| compound | space group | method | result |
|---|---|---|---|
| Au$_{4}$Cd$_{3}$Zn | P4/mmm | DFT (r2SCAN) | unit-cell volume 144.6 Å³; number of formula units Z 1 |
| zinc-blende BP | F-43m | MS2 | unit-cell volume (Z = 4) 92.85 Å³ |
| osarsite (OsAsS) | - | r2SCAN+rVV10 | unit-cell volume 195.2 Å³; number of formula units Z 4 |
| Ca$_{2}$PdCu | Fm$\bar{3}$m | DFT (PBEsol) | unit-cell volume 337.4 Å³; number of formula units Z 4 |
| SnGe$_{2}$S$_{3}$ | P$\bar{3}$m1 | PET-MAD-S 1.6 (machine-learned potential) | unit-cell volume (6 atoms) 128.9 Å³ |
| Cr3MoO12 | Cmmm | PET-OMat-S (machine-learned potential) | unit-cell volume 419.4 Å³; number of atoms in the cell 32 |
| Cu$_{2}$AlGaSe$_{4}$ | P$\bar{3}$m1 | DFT (r2SCAN) | unit-cell volume 178.6 Å³; number of atoms in the cell 8 |
| Hf$_{6}$C | P$\bar{3}$1m | DFT-LDA | unit-cell volume (Z = 1) 132.5 Å³ |